- AgCd2GaSe4 [I-42m], Cd on Ag's site: DFT-HSE06 (remark: further charges may be stable) transition level above valence band (+1/0) 1.43 eV, transition level below conduction band (+1/0) 0.01 eV
- wurtzite AlN [P63mc], Be on Al's site next to a vacancy of Al: PBE0 (remark: Be_Al–v_Al can rearrange into a lower defect) transition level above valence band (0/-1) 1.92 eV, transition level above valence band (-1/-2) 2.65 eV, transition level above valence band (-2/-3) 3.23 eV
- AlInZnO₄ [Cmcm], Mg_In defect: DFT-HSE06 (remark: further charges may be stable) transition level above valence band (0/-1) 0.68 eV, transition level below conduction band (0/-1) 2.65 eV
- Al₂GaP₃ [Cc], P_Al defect, 4a site at (0.5, 0.08, 0.5): r2SCAN with HSE06 band edges transition level above valence band (+2/+1) 1.26 eV, transition level below conduction band (+2/+1) 1.03 eV, transition level above valence band (+1/0) 1.51 eV, transition level below conduction band (+1/0) 0.78 eV, transition level above valence band (0/-1) 2.19 eV, transition level below conduction band (0/-1) 0.10 eV
- ZrHf₇O₁₆ [P-1], Hᵢ defect: r2SCAN with HSE06 band edges transition level above valence band (+1/-1) 3.83 eV, transition level below conduction band (+1/-1) 1.76 eV
- wurtzite AlSb [P63mc], Mg on Al's site: r2SCAN+rVV10 with HSE06 band edges transition level above valence band (0/-1) 0.05 eV, transition level below conduction band (0/-1) 1.59 eV
- α-alumina [R-3c], La_Al–Ge_Al: PBE0 (remark: some electrons of Ge_Al–La_Al(-3) may be the host's own) transition level above valence band (-1/-3) 7.84 eV
- hexagonal gallium nitride, Li_Ga–Li_Ga: DFT-HSE06 (remark: the host may rearrange around Li_Ga–Li_Ga(0); the host may rearrange around Li_Ga–Li_Ga(-1)) transition level above valence band (0/-1) 1.30 eV, transition level below conduction band (0/-1) 1.90 eV
- ICl₃ (iodine trichloride) [P2₁/c], Se_Cl defect, site multiplicity 4, Wyckoff letter e, coordinates 0.29 0.08 0.32: r2SCAN+rVV10 with HSE06 band edges transition level above valence band (+1/0) 0.96 eV, transition level below conduction band (+1/0) 1.93 eV, transition level above valence band (0/-1) 1.66 eV, transition level below conduction band (0/-1) 1.23 eV
- TiNaCsO₃ [Cmcm], Nb_Ti defect: DFT-HSE06 (remark: further charges may be stable) transition level above valence band (+1/0) 4.04 eV, transition level below conduction band (+1/0) 1.12 eV
- ZrP₂O₇ (zirconium pyrophosphate) [Pnnm], N_O defect, Wyckoff site 2c, atomic coordinates 0, 0.5, 0: DFT-HSE06 (remark: The perfect crystal gains by a distortion that a defect or a carrier set off in another calculation, so it is probably unstable at 0 K, and these numbers are for the undistorted form) transition level above valence band (+1/0) 0.93 eV, transition level below conduction band (+1/0) 5.14 eV, transition level above valence band (0/-1) 2.12 eV, transition level below conduction band (0/-1) 3.95 eV
- CdMgTe₂ [Cm], Te_Cd defect, 2a site at (0.75, 0, 0.25): r2SCAN+rVV10 with HSE06 band edges transition level above valence band (+2/+1) 0.28 eV, transition level below conduction band (+2/+1) 2.11 eV, transition level above valence band (+1/0) 0.71 eV, transition level below conduction band (+1/0) 1.68 eV, transition level above valence band (0/-1) 1.59 eV, transition level below conduction band (0/-1) 0.80 eV
- TmMoO4F [C2/m], F vacancy: DFT-HSE06 (remark: further charges may be stable; 4f levels left out) transition level above valence band (+1/0) 4.39 eV, transition level below conduction band (+1/0) 0.83 eV
- alpha-cuprous aluminum tetrachloride, V_Cl defect: DFT-HSE06 transition level above valence band (+1/0) 1.96 eV, transition level below conduction band (+1/0) 2.53 eV, transition level above valence band (0/-1) 1.98 eV, transition level below conduction band (0/-1) 2.51 eV
- PtP2S6 [C2], S vacancy, site 4c at 0.24 0.84 0.24: DFT-HSE06 (remark: further charges may be stable) transition level above valence band (+1/0) 0.23 eV, transition level below conduction band (+1/0) 1.68 eV, transition level above valence band (0/-1) 1.11 eV, transition level below conduction band (0/-1) 0.80 eV
- petedunnite (CaZnSi2O6) [C2/c], Al on Si's site: r2SCAN with HSE06 band edges transition level above valence band (0/-1) 1.72 eV, transition level below conduction band (0/-1) 4.45 eV
- Bi₂Ba₂O₇ [Imma], V_Bi defect, 4d position, fractional coordinates 0.25, 0.25, 0.75: r2SCAN with HSE06 band edges (remark: further charges may be stable) transition level above valence band (+3/+2) 1.33 eV, transition level below conduction band (+3/+2) 0.10 eV, transition level above valence band (+2/+1) 1.42 eV, transition level below conduction band (+2/+1) 0.01 eV
- kyawthuite (bismuth antimonate), Sbᵢ defect: DFT-HSE06 (remark: further charges may be stable) transition level above valence band (+5/+3) 1.47 eV, transition level below conduction band (+5/+3) 2.82 eV, transition level above valence band (+3/+1) 3.35 eV, transition level below conduction band (+3/+1) 0.94 eV
- amorphous LaAlO3, Te on Al's site, mean over sites: DFT-r2SCAN (remark: the same calculation in HSE06 failed its lab check; a learned potential made the glass) transition level above valence band (+3/+2) 1.29 eV, transition level above valence band (+2/+1) 0.34 eV, transition level above valence band (+1/0) 2.79 eV, transition level above valence band (+3/+1) 0.81 eV
- InBa₃Se₄Br [I4/mcm], V_In defect: r2SCAN+rVV10 with HSE06 band edges transition level above valence band (+3/+1) 0.53 eV, transition level below conduction band (+3/+1) 2.62 eV, transition level above valence band (+1/-1) 1.20 eV, transition level below conduction band (+1/-1) 1.95 eV, transition level above valence band (-1/-3) 1.55 eV, transition level below conduction band (-1/-3) 1.60 eV
- cubic strontium titanate, Hᵢ defect: DD-RSH-CAM (remark: The perfect crystal gains by a distortion that a defect or a carrier set off in another calculation, so it is probably unstable at 0 K, and these numbers are for the undistorted form) transition level above valence band (+1/0) 3.80 eV
- Zn₂TeSe [P-4m2], Te_Zn defect: r2SCAN+rVV10 with HSE06 band edges transition level above valence band (-1/-2) 1.56 eV, transition level below conduction band (-1/-2) 0.43 eV
- CdYCsSe₃ [Cmcm], Cd_Y defect: r2SCAN+rVV10 with HSE06 band edges transition level above valence band (0/-1) 0.81 eV, transition level below conduction band (0/-1) 2.33 eV
- Ga₃InO₆ [P-1], Ga_In defect: r2SCAN with HSE06 band edges transition level above valence band (+1/0) 0.78 eV, transition level below conduction band (+1/0) 2.98 eV
- Zn2GaO2N [Cmc21], C on O's site: r2SCAN with HSE06 band edges (remark: further charges may be stable) transition level above valence band (+2/0) 1.27 eV, transition level below conduction band (+2/0) 1.37 eV
- α-AlF3 [R-3c], interstitial Ru: r2SCAN with HSE06 band edges (remark: further charges may be stable) transition level above valence band (+4/+3) 0.88 eV, transition level below conduction band (+4/+3) 9.63 eV, transition level above valence band (+3/+2) 3.23 eV, transition level below conduction band (+3/+2) 7.28 eV
- baddeleyite-type hafnium oxide, Mg_Hf–In_Hf: DFT-r2SCAN transition level above valence band (-1/-3) 0.88 eV
- stibioclaudetite (SbAsO3) [P21/c], V on As's site: DFT-HSE06 transition level above valence band (+2/+1) 0.85 eV, transition level below conduction band (+2/+1) 3.65 eV, transition level above valence band (+1/0) 1.70 eV, transition level below conduction band (+1/0) 2.80 eV, transition level above valence band (0/-1) 3.32 eV, transition level below conduction band (0/-1) 1.18 eV
- V₂O₉Se₂ [P2₁/c], Pm_V defect, site multiplicity 4, Wyckoff letter e, coordinates 0.39 0.13 0.63: r2SCAN+rVV10 with HSE06 band edges (remark: further charges may be stable; 4f levels left out) transition level above valence band (+1/0) 1.39 eV, transition level below conduction band (+1/0) 1.91 eV, transition level above valence band (0/-2) 1.90 eV, transition level below conduction band (0/-2) 1.40 eV
- MgSeO₃ (magnesium selenite) [Pnma], V_O defect, crystallographic site 8d, x/a = 0.18, y/b = 0.08, z/c = 0.36: DFT-HSE06 transition level above valence band (+2/+1) 1.40 eV, transition level below conduction band (+2/+1) 4.21 eV, transition level above valence band (+1/0) 1.97 eV, transition level below conduction band (+1/0) 3.64 eV
- Ba3Sr4O7 [Immm], La on Sr's site, site 4i at 0 0 0.43: DD-RSH-CAM transition level above valence band (+1/0) 5.32 eV, transition level below conduction band (+1/0) 0.00 eV
- Al₂Cu₂Te₃S [C2], Mg_Cu defect: r2SCAN+rVV10 with HSE06 band edges transition level above valence band (+1/-1) 1.89 eV, transition level below conduction band (+1/-1) 0.17 eV